crystal & symmetry & system & method & remark & result \\
\hline
PrAlO$_3$(10$\bar{1}$4)/SrO(100) stack, coincidence cell 2 & - & - & r²SCAN+rVV10 with HSE06 band edges & 4f levels left out & valence band lineup (PrAlO$_3$ measured from SrO) -1.87 eV; conduction band lineup (PrAlO$_3$ measured from SrO) -1.20 eV \\
ZnNi$_2$Ca$_2$ & Immm, no. 71 & (100) surface plane, 6.1 Å thin film & r2SCAN meta-GGA & - & vacuum work function 3.25 eV \\
RuIr3Ga4 & Pmmm & - & r2SCAN meta-GGA & - & real dielectric function ε$_1$(633 nm) 3.1; imaginary part of the relative permittivity at 633 nm 16 \\
TaIrZnO$_6$ & P4$_2$nm, no. 102 & - & r2SCAN meta-GGA & - & 1D u$_{rms}$(Zn) at 298 K 0.078 Å; 1D u$_{rms}$(Ir) at 298 K 0.052 Å; 1D u$_{rms}$(Ta) at 298 K 0.063 Å; 1D u$_{rms}$(O) at 298 K 0.075 Å \\
Cd4SSe2Te & I-4m2 & - & WC & doubtful: it includes the strain energy of another functional's geometry & ΔH$_f$ -0.39 eV/atom \\
Sn$_2$AlGaFe$_4$ & Pmmm, no. 47 & - & DFT-LDA & doubtful: it includes the strain energy of another functional's geometry & ΔH$_f$ 0.02 eV/atom \\
SnZn$_2$Rh$_5$ & I4/mmm, no. 139 & - & r2SCAN meta-GGA & - & interband contribution to ε$_2$ at 3 eV 15; interband contribution to ε$_2$ at 5 eV 6.1 \\
RuY$_3$Se$_2$ & Immm, no. 71 & (130) surface plane & r2SCAN meta-GGA & - & surface energy per unit area 0.65 J m⁻² \\